Simulation summary

zinc-blende GaAs [F-43m] by DFT-PBEsol -> volume of the unit cell (8 atoms) 181.7 Å³
Cd5SSe4 [R3m] by PET-OMat-S (machine-learned potential) -> volume of the conventional unit cell (hexagonal axes) 873.5 Å³, number of formula units Z 3, volume per atom 29.12 Å³
SrZnGe [P63/mmc] by DFT (r2SCAN) -> volume of the conventional unit cell 146.7 Å³, number of formula units Z 2, volume per atom 24.45 Å³
SrMo2As2 [I4/mmm] by DFT (r2SCAN) -> unit-cell volume 211.0 Å³, number of atoms in the cell 10
zincblende HgTe by DFT-PBE -> cell volume 293.8 Å³, number of formula units Z 4
IrBe3 [Pm-3m] by DFT (r2SCAN) -> unit cell volume 38.80 Å³, number of formula units Z 1, volume per atom 9.700 Å³
Ba2MnCoO6 [P-3m1] by PET-OMat-S (machine-learned potential) -> volume of the unit cell (Z = 1) 140.1 Å³
Cd2Hg2SeTe3 [Amm2] by MACE-MPA-0 (machine-learned potential) -> unit cell volume 564.8 Å³, number of formula units Z 2, volume per atom 35.30 Å³
Mn2Pt5Zn [P4mm] by DFT (r2SCAN) -> volume of the unit cell (8 atoms) 117.5 Å³, volume per atom 14.69 Å³
LaB6 [Pm-3m] by DFT-PBEsol -> cell volume (Z = 1) 70.53 Å³
AgAl(AsO4)F [Pnna] by r2SCAN+rVV10 -> volume of the unit cell 802.6 Å³, number of formula units Z 8
K2HgSiS3Se [Cm] by DFT (r2SCAN) -> cell volume (Z = 2) 425.5 Å³, volume per atom 26.59 Å³